Q: What does r²SCAN give for LuRh2U [Fm-3m]?
A: The ΔHf is -0.69 eV atom⁻¹.